Simulation summary

Cu2SnTh2 (P4/mbm) was studied in r2SCAN+rVV10, where its magnetic moment equals 0.00 μB per formula unit. Within PBE+U, CaCu3Mn4O12 (Im-3) is found to have a magnetic moment of 14.98 μB per formula unit. IrCo (Pnma) was studied in HISS, where its M_tot per f.u. equals 3.25 μB. Within HSE06, magnesium germanium diarsenide (I-42d) is found to have a magnetic moment of 0.00 μB per formula unit. Within r2SCAN+D4, (C4H4N2)(I2) (C2/m) is found to have a total magnetic moment of 0.00 μB/formula unit. Within r2SCAN, C2Mo2N4NbTa3 (P3m1) is found to have a total magnetic moment of 0.00 μB/formula unit. Bi2ClInS4 (C2/m) was studied in r2SCAN+rVV10, where its total magnetic moment equals 0.00 μB per formula unit. CrCsF2O (Cmcm) was studied in r2SCAN+rVV10, where its M_tot per f.u. equals 0.00 μB. Within r2SCAN, LaMn7O12 (Im-3) is found to have a magnetic moment of 28.0 μB/formula unit. Within HLE17, Co3NiRh (Imm2) is found to have a magnetic moment per formula unit of 0.00 μB. AgBiPbSe3 (P3m1) was studied in r2SCAN+rVV10, where its net magnetic moment equals 0.00 μB per formula unit. IrTc (Pmma) was studied in r2SCAN, where its M_tot per f.u. equals 0.00 μB. Within PBE0, As2MnO6 (P-31m) (remark: other calculations of this phase find no net moment) is found to have a magnetic moment of 5.00 μB per formula unit. Within r2SCAN+rVV10, gamma-indium(II) selenide is found to have a total spin moment of 0.00 μB per formula unit. B2BaS4 (Cc) was studied in r2SCAN+rVV10, where its total spin moment equals 0.00 μB per formula unit. Within r2SCAN, UHf3N4 (R-3m) (remark: the magnetic order is undecided) is found to have a total magnetic moment of 2.04 μB per formula unit.